intermetallic Ta$_{5}$Mn$_{4}$Ir (space group #123), uniaxial strain ε = +1.2% along [110]
functional: DFT-r2SCAN
average volume per atom: 14.6 Å3/atom

BaGaAlS4 (space group P4/nbm), electrons
functional: HSE06+SOC
thermoelectric power at 600 K and a carrier density of 1e+18 cm⁻³: -467 μV/K
thermoelectric power at 600 K and a carrier density of 1e+19 cm⁻³: -272 μV/K
thermoelectric power at 600 K and a carrier density of 1e+20 cm⁻³: -109 μV/K

NaPr$_{2}$IrO$_{6}$ (sodium praseodymium iridium oxide) (space group #14)
functional: DFT-r2SCAN
modulus of elasticity in shear: 54.8 GPa
Young's modulus E: 143 GPa
Poisson's ratio: 0.31
calculated density: 7.49 g/cm^3
bulk modulus: 123 GPa
A^U: 0.37

amorphous Al$_{2}$HfO$_{5}$, P atom occupying an O site, site average
functional: DFT-HSE06
remark: this method failed its lab check; a learned potential made the glass
Hubbard correlation energy U_eff of the center with charge 0: -0.51 eV